With r2SCAN+rVV10, we obtain for C₁₀H₈F₆N₈O (space group Cc) an average atomic basin volume of carbon from Bader analysis of 6.4 Å3, an average atomic basin volume of hydrogen from Bader analysis of 4.4 Å3, an average atomic basin volume of oxygen from Bader analysis of 17.3 Å3, an average atomic basin volume of nitrogen from Bader analysis of 14.1 Å3 and an average atomic basin volume of fluorine from Bader analysis of 15.1 Å3.
Calculations on Hf₂RhZn (space group P4/mmm) with r2SCAN meta-GGA yield an average atomic basin volume of hafnium from Bader analysis of 14.7 Å3, an average atomic basin volume of rhodium from Bader analysis of 21.9 Å3 and an average atomic basin volume of zinc from Bader analysis of 18.6 Å3.
Calculations on K₃LuO₉Si₃ (space group Pmn2₁) with r2SCAN meta-GGA yield an average atomic basin volume of potassium from Bader analysis of 20.4 Å3, an average atomic basin volume of lutetium from Bader analysis of 11.8 Å3, an average atomic basin volume of silicon from Bader analysis of 2.8 Å3 and an average atomic basin volume of oxygen from Bader analysis of 17.7 Å3.
Calculations on Ge₃Ir₄La₂Nb (space group P4̄m2) with r2SCAN meta-GGA yield an average atomic basin volume of lanthanum from Bader analysis of 20.3 Å3, an average atomic basin volume of niobium from Bader analysis of 14.7 Å3, an average atomic basin volume of iridium from Bader analysis of 22.5 Å3 and an average atomic basin volume of germanium from Bader analysis of 15.1 Å3.
With r2SCAN meta-GGA, we obtain for B₂Co₃Ta (space group Imma) an average atomic basin volume of tantalum from Bader analysis of 12.9 Å3, an average atomic basin volume of cobalt from Bader analysis of 10.0 Å3 and an average atomic basin volume of boron from Bader analysis of 7.4 Å3.
With r2SCAN meta-GGA, we obtain for InNb₁₄Sn (space group Cmmm) an average atomic basin volume of niobium from Bader analysis of 17.9 Å3, an average atomic basin volume of indium from Bader analysis of 20.5 Å3 and an average atomic basin volume of tin from Bader analysis of 22.4 Å3.
Calculations on Sc2Ni2Si (space group Immm) with r2SCAN meta-GGA yield an average atomic basin volume of scandium from Bader analysis of 11.2 Å3, an average atomic basin volume of nickel from Bader analysis of 17.3 Å3 and an average atomic basin volume of silicon from Bader analysis of 19.4 Å3.
With r2SCAN meta-GGA, we obtain for B₂Ni₂Sr (space group Cmcm) an average atomic basin volume of strontium from Bader analysis of 20.6 Å3, an average atomic basin volume of nickel from Bader analysis of 14.7 Å3 and an average atomic basin volume of boron from Bader analysis of 12.6 Å3.
Calculations on C₁₂H₁₂F₄O₈Zn (space group P1̄) with r2SCAN+rVV10 yield an average atomic basin volume of zinc from Bader analysis of 8.9 Å3, an average atomic basin volume of hydrogen from Bader analysis of 4.7 Å3, an average atomic basin volume of carbon from Bader analysis of 7.6 Å3, an average atomic basin volume of oxygen from Bader analysis of 14.9 Å3 and an average atomic basin volume of fluorine from Bader analysis of 15.0 Å3.
Calculations on Y4CuAg2Zn (space group R-3m) with r2SCAN meta-GGA yield an average atomic basin volume of yttrium from Bader analysis of 17.2 Å3, an average atomic basin volume of copper from Bader analysis of 26.5 Å3, an average atomic basin volume of silver from Bader analysis of 30.1 Å3 and an average atomic basin volume of zinc from Bader analysis of 26.9 Å3.
Calculations on C₁₀H₁₁NO₄ (space group P1̄) with r2SCAN+rVV10 yield an average atomic basin volume of carbon from Bader analysis of 8.2 Å3, an average atomic basin volume of hydrogen from Bader analysis of 5.7 Å3, an average atomic basin volume of oxygen from Bader analysis of 17.3 Å3 and an average atomic basin volume of nitrogen from Bader analysis of 11.1 Å3.
With r2SCAN meta-GGA, we obtain for PdSc₄Te (space group Pnma) an average atomic basin volume of scandium from Bader analysis of 14.6 Å3, an average atomic basin volume of palladium from Bader analysis of 35.8 Å3 and an average atomic basin volume of tellurium from Bader analysis of 37.2 Å3.